According to r2SCAN, Y₆PtAg₅ in Cmmm has a spectral reflectance R(λ) at 450 nm of 33 %, a spectral reflectance R(λ) at 550 nm of 40 %, a spectral reflectance R(λ) at 633 nm of 52 % and a spectral reflectance R(λ) at 650 nm of 55 %. According to r2SCAN, Sc₃Pt₂Si₄ in C2/m has a C11 of 228 GPa, a C12 of 104 GPa, a C13 of 94.5 GPa, a C22 of 249 GPa, a C23 of 95.0 GPa and a C33 of 210 GPa. At the r2SCAN level, RbHg₃F₉ in P6/mmm shows a Rb-site Vzz of 1.35 ×10²¹ V/m², a η of the EFG at Rb of 0.00, a magnitude of the Rb quadrupole coupling constant of 4.37 MHz and a highest-frequency Rb NQR line of 2.19 MHz. According to r2SCAN, Y3BiO6 in Cmc21 has a Bi-site Vzz of -24.6 ×10²¹ V/m², a η of the EFG at Bi of 0.28, a magnitude of the Bi quadrupole coupling constant of 251 MHz and a highest-frequency Bi NQR line of 41.6 MHz. According to r2SCAN, Ti₃NbB₄ in Amm2 has a CIELAB lightness L* of 74, an a* of 3, a b* (CIELAB color) of 2 and a C* of 4. According to r2SCAN, CaRu2Ga3 in Cmcm has an electronic density of states at the Fermi level N(EF) of 0.46 per eV per atom. At the r2SCAN+rVV10 with HSE06 band edges level, boron on the silicon site in silicon diselenide in P2₁/c (site 4e at 0.36 0.2 0.36) shows a 0–0 transition energy for electron capture starting from charge state 0 of 2.16 eV, a structural relaxation energy after a defect of charge 0 captures an electron of 0.46 eV, an average phonon energy ⟨ħω⟩ for electron trapping at a defect of charge 0 of 38 meV, a lower bound on the Huang–Rhys factor S for electron capture in charge state 0 of 12.3, a classical activation energy for non-radiative electron capture by a centre of charge 0 of 1.54 eV and a free-to-bound emission peak (radiative electron capture, initial q = 0) of 1.69 eV. According to r2SCAN, DyTiO₃Cl in C2/m (at 600 K) has a κL of 2.1 W/m·K, a lattice contribution to thermal conductivity in the isotopically pure limit of 2.2 W/m·K, a κ_lat (grain size 100 nm) of 1.9 W/m·K, a thermal diffusivity of the lattice of 0.82 mm²/s, a heat capacity at constant volume (Cv) of 2.61 MJ/(m³ K) and a heat-capacity-weighted anharmonic linewidth-to-frequency ratio in percent of 6.4. At the r2SCAN level, HfMn₂Al₁₀ in Cmcm shows a Hf-site Vzz of 4.97 ×10²¹ V/m², a η of the EFG at Hf of 0.40, a magnitude of the Hf quadrupole coupling constant of 405 MHz, a highest-frequency Hf NQR line of 85.3 MHz, a Mn-site Vzz of 1.48 ×10²¹ V/m² and a η of the EFG at Mn of 0.49. According to HSE06, PdPtTe₃ in R3̄ has a bandgap calculated with spin–orbit coupling (SOC) of 0.00 eV. According to PBEsol+D3(BJ), CdZn2SSe2 in I-4m2 (on the lattice of MgZn2SSe2) has a theoretical Eg^dir of 1.203 eV. According to r2SCAN+rVV10 with HSE06 band edges, an arsenic vacancy defect in cesium tetrathioarsenate in Pnma (in the growth that favours it most) has a ΔHf (EF = E_VBM + Eg/2) of 0.65 eV. At the r2SCAN level, TaVSi in P6̄2m shows an unscreened free-carrier plasma energy ħω_p of 1.77 eV, a smallest principal Drude plasma energy ħω_p of 1.65 eV, a lowest plasmon energy ħω_pl of 20.72 eV, a solar absorptivity of the opaque material of 43 %, a T_lum (film thickness 10 nm) of 15 % and a spectral extent of optical hyperbolicity of 0.00 eV. According to r2SCAN with HSE06 band edges, nitrogen on the oxygen site in Sr₉Cu₂Zn₄O₁₄ in C2/m (site 4i at 0.08 0 0.59, in the growth that favours it most) has an E_form at the VBM (q = +2) of 2.83 eV, an E_form at the VBM (q = 0) of 3.56 eV and an E_form at the VBM (q = -1) of 5.62 eV. According to r2SCAN+rVV10, C₁₂H₁₄O₁₀ in P1̄ has an effective mass of electrons of 7.10 m₀. According to HSE06 + SOC, p-type transport in SrYAgTe₂S in Cmcm has a S (300 K, doping 1e+18 cm⁻³) of 433 μV/K, a S (300 K, doping 1e+19 cm⁻³) of 251 μV/K, a S (300 K, doping 1e+20 cm⁻³) of 122 μV/K and a S (300 K, doping 1e+21 cm⁻³) of 22 μV/K. According to r2SCAN+rVV10, Ba₂S₃ in I4₁md has a lattice vibrational free energy at 50 K of 28 meV atom⁻¹, a lattice vibrational free energy at 100 K of 22 meV atom⁻¹, a lattice vibrational free energy at 200 K of -2 meV atom⁻¹, a lattice vibrational free energy at 298 K of -36 meV atom⁻¹, a lattice vibrational free energy at 600 K of -185 meV atom⁻¹ and a lattice vibrational free energy at 1000 K of -442 meV atom⁻¹. According to r2SCAN, Sr4Hf3SnO12 in P-1 (at 600 K) has a median free path ℓ of the phonons that carry heat of 11 nm, a median speed of heat-carrying phonons of 2.8 km/s and a median lifetime of the phonons responsible for heat conduction of 3.6 ps. According to r2SCAN+SOC, molybdenum diphosphide in C2/m (+2.4% uniaxial strain along [001]) has a volume of 14.8 A^3/atom. At the r2SCAN+rVV10 level, amorphous ZnO–SnO₂ (79 mol% ZnO, 21 mol% SnO₂) (remark: a learned potential made the glass) shows a density d of 5.86 g/cm^3. According to r2SCAN with HSE06 band edges, a magnesium vacancy defect in MgGe₂O₅ in P1̄ has a 0–0 transition energy for electron capture starting from charge state -1 of 2.59 eV, a structural relaxation energy after a defect of charge -1 captures an electron of 1.20 eV, an average phonon energy ⟨ħω⟩ for electron trapping at a defect of charge -1 of 62 meV, a lower bound on the Huang–Rhys factor S for electron capture in charge state -1 of 19.4, a classical activation energy for non-radiative electron capture by a centre of charge -1 of 0.40 eV and a free-to-bound emission peak (radiative electron capture, initial q = -1) of 1.39 eV. According to LDA, a neutral Au vacancy (next to 6 Au, 2 Ca and 6 La) in CaLa5Au6 in C2/m (24-atom cell, from the pure elements) (remark: doubtful: it includes the strain energy of another functional's geometry) has a ΔEf of 1.83 eV. At the r2SCAN+rVV10 level, La2SbTe in R-3m shows a La 5d partial density of states at the Fermi level per eV per La atom of 0.66, a La 4f partial density of states at the Fermi level per eV per La atom of 0.12, a Sb 5s partial density of states at the Fermi level per eV per Sb atom of 0.002, a Sb 5p partial density of states at the Fermi level per eV per Sb atom of 0.076, a Te 5s partial density of states at the Fermi level per eV per Te atom of 0.003 and a Te 5p partial density of states at the Fermi level per eV per Te atom of 0.065. At the r2SCAN+U level, MgFe₂O(PO₄)₂ in Pnma shows an enthalpy of formation of -2.33 eV/atom.